1. NaAg3ZrSe4 (space group P-43m), -2% biaxial strain in the (111) plane: M08-HX calculated smallest direct gap 4.930 eV
2. MgV2O2(PO4)2 (space group P1): r2SCAN+U energy above hull 33 meV/atom, density 3.40 g/cm³
3. Fe(SeO4)Cl (space group P4/nmm): r2SCAN+U shifted to the HSE06 gap refractive index at 589 nm (across c) 1.99, refractive index at 589 nm (along c) 2.24
4. Sn2HfGeP4 (space group Cm): PET-MAD-S 1.6 (machine-learned potential) lowest optical phonon at the zone centre (negative if imaginary) -52.28 cm⁻¹
5. ZnSi (space group R-3m), on the lattice of ZnAl: PBEsol resistivity times mean free path, ρλ (along c) 6.069 10⁻¹⁶ Ω m²
6. Dy2OS2 (space group P21/c), interstitial O: r2SCAN with HSE06 band edges (remark: 4f levels left out) transition level above valence band (+2/0) 0.45 eV, transition level below conduction band (+2/0) 3.09 eV, transition level above valence band (0/-2) 1.70 eV, transition level below conduction band (0/-2) 1.84 eV
7. ZnMnCr4Te8 (space group F-43m): r2SCAN+rVV10 Curie temperature 234 K, mean field temperature 377 K, Curie Weiss temperature 353 K, magnon bandwidth 97 meV, spin wave stiffness 82 meV Å², exchange stiffness 1.5 pJ/m
8. tetragonal W5Si3(110)/cubic Si(111): r2SCAN+rVV10 shortest distance across 2.31 Å
9. K2TlAsF6 (space group P1): r2SCAN field gradient Vzz (Tl) -30.8 ×10²¹ V/m², field gradient's asymmetry (Tl) 0.16, field gradient Vzz (As) -18.6 ×10²¹ V/m², field gradient's asymmetry (As) 0.02, quadrupole coupling size (As) 140 MHz, highest NQR line (As) 70.0 MHz
10. NaTl2MnBr5 (space group Cmc21): r2SCAN+U+rVV10 calculated least direct gap 3.23 eV, calculated band gap with spin-orbit coupling 2.55 eV
11. Ba2MnGaSe5 (space group Cmc21): HSE06 calculated band gap 0.2 eV
12. LaCo2B2 (space group I4/mmm): RPA@r2SCAN energy of formation -0.4 eV/atom
13. pseudowollastonite-type SrSiO3 (10-1), O-terminated, with Sr beneath: r2SCAN outer atoms move out from slab middle (O) -0.11 Å
14. Y2As (space group Cmcm): r2SCAN+rVV10 magnetisation 0.10 T, spin polarisation at Fermi level 22 %
15. ScZrCo4 (space group F-43m): r2SCAN volume 14 Å³/atom
16. CoVO3 (space group P-1), at 300 K: r2SCAN+U frequency below which heat is carried (50%) 82 cm-1, frequency below which heat is carried (90%) 223 cm-1
17. SrVTeO6 (space group P312): r2SCAN energy above hull 22 meV/atom, cohesive energy 5.09 eV/atom, density 4.87 g/cm³, formation energy with spin-orbit coupling -2.219 eV/atom
18. HfRuP (10-10) (space group P-62m), terminated by half a plane of Ru, with HfRuP beneath: r2SCAN work function 4.3 eV
19. Rb3AcNp2O9 (space group P-3m1): r2SCAN shifted to the HSE06 gap refractive index at long wavelengths 2.04, electronic permittivity 4.16, refractive index at 589 nm 2.11, birefringence at long wavelengths 0.000, birefringence at 589 nm 0.000, Abbe number 21
20. KPbInCl4 (space group I4mm): r2SCAN+rVV10 nearest neighbours (In–Cl) 2.59 Å, nearest neighbours (Pb–Cl) 2.77 Å, nearest neighbours (K–Cl) 3.03 Å
21. La2IrCu (space group P21/m): r2SCAN shear modulus 16.3 GPa, Young's modulus 45.3 GPa, Poisson ratio 0.39, density 9.06 g/cm³, hydrostatic bulk modulus 67.6 GPa, universal anisotropy index 0.91
22. Nb2TiSnS8 (space group P-1), -1.5% uniaxial strain along [001]: r2SCAN+D3(BJ) lattice constant a 6.734 Å, lattice constant b 6.791 Å, lattice constant c 6.922 Å, density 4.103 g/cm³, mean distance to the nearest neighbour 2.462 Å, shortest distance from S to its first shell of neighbours 2.434 Å
23. RbZnAs (space group P63/mmc): LDA (remark: without LO-TO splitting) top optical phonon 248 cm-1
24. Sr3CaN4H2 (space group P1): r2SCAN density 3.499 g/cm³, mean distance to the nearest neighbour 1.963 Å, lattice constant a 4.203 Å, lattice constant b 6.478 Å, lattice constant c 6.823 Å, mean distance from Sr to its 7 nearest neighbours 2.600 Å
25. Ni4AgIn (space group F-43m): r2SCAN (remark: metallic, and in good metals electrons carry most of the heat) bulk over shear modulus 2.83, longitudinal sound speed 4.94 km/s, transverse sound speed 2.42 km/s, mean sound speed 2.72 km/s, Debye temperature 344 K, minimum lattice thermal conductivity 0.98 W/(m K)
26. VPS3 (space group Pnnm): derived from the RPA on the spins' coupling (on r2SCAN+U's orbitals) lead of the best antiparallel order over parallel spins by the RPA 99 meV per magnetic atom
27. Rb4Cd2PbSn (space group Amm2): r2SCAN nearest neighbours (Cd–Sn) 2.79 Å, nearest neighbours (Cd–Pb) 2.84 Å, nearest neighbours (Rb–Rb) 3.90 Å, nearest neighbours (Rb–Sn) 3.90 Å
28. 2D heterostructure SbI3/TiNBr: r2SCAN+rVV10 with HSE06 band edges electron barrier from the lower sheet into the upper 1.31 eV
29. Bi6SnTe10 (space group R-3m): r2SCAN+rVV10 energy above hull 0.0 meV/atom, cohesive energy 2.85 eV/atom, density 7.48 g/cm³, formation energy with spin-orbit coupling -0.204 eV/atom; vs experimental value: formation enthalpy = -338.6 kJ/mol (298 K, EMF)
30. Ta3InB2 (space group P63/mmc): r2SCAN field gradient Vzz (In) -20.2 ×10²¹ V/m², field gradient's asymmetry (In) 0.00, quadrupole coupling size (In) 377 MHz, highest NQR line (In) 62.8 MHz, field gradient Vzz (B) 0.27 ×10²¹ V/m², field gradient's asymmetry (B) 0.00
31. Mg2RhIrO8 (space group Cmmm): r2SCAN mean on site force constant (Mg) 153 N/m, mean on site force constant (Rh) 564 N/m, mean on site force constant (Ir) 777 N/m, mean on site force constant (O) 238 N/m
32. Y3TaO7 (space group C2221), gap: G0W0: r2SCAN with the gap of G0W0@r2SCAN, with independent particles highest principal long-wave refractive index 1.95, energy of the single oscillator that stands for its dispersion 10.8 eV